Simulation summary

Q: What does DFT-r2SCAN give for a (001)-oriented BaLaBS4 surface (#11) (Ba termination above S, from the bulk band edges)?
A: The surface electron affinity is 1.09 eV.

Task: estimate the DFT-HSE06 result for a missing Ga atom (VGa) in luzonite Ga0.75Al0.25As (#215).
Answer: transition level above valence band (+3/+1) 0.37 eV, transition level below conduction band (+3/+1) 1.29 eV, transition level above valence band (+1/-1) 0.47 eV, transition level below conduction band (+1/-1) 1.19 eV, transition level above valence band (-1/-2) 0.76 eV and transition level below conduction band (-1/-2) 0.90 eV

Q: What does r2SCAN+rVV10 with HSE06 band edges give for Pnma TiSi(210) on P42/mnm MgSb2O6(101) (remark: this method failed a lab check: a barrier's change between two metals on one substrate)?
A: The electron barrier is 0.594 eV and the hole barrier is 2.68 eV.

Q: What does r2SCAN+rVV10 give for orthorhombic Gd3NbO7(100) grown on anosovite-type Ta3N5(001)?
A: The work of separation is 2.31 J/m², the shortest distance across is 2.01 Å and the interface dipole is -2.50 eV.

Q: What does DFT-r2SCAN give for FeGaSn (#70)?
A: The magnetic moment is 0.76 μB/atom.

Task: estimate the r2SCAN+rVV10 result for fluorite-type DyH2(111) grown on hexagonal Sc2O2S(0001) (remark: this method failed a lab check: work of separation).
Answer: work of separation 1.95 J/m²

Task: estimate the r2SCAN+rVV10 result for Rb3NbPo4 (#217).
Answer: field gradient Vzz (Rb) -4.55 ×10²¹ V/m², field gradient's asymmetry (Rb) 0.00, quadrupole coupling size (Rb) 14.7 MHz, highest NQR line (Rb) 7.34 MHz, field gradient Vzz (Nb) 0.00 ×10²¹ V/m² and field gradient Vzz (Po) 11.2 ×10²¹ V/m²

Q: What does DFT-HSE06 give for ordered Sn0.2Si0.8 (#44) (at the lattice parameters of GeSi4)?
A: The calculated band gap is 0.60 eV.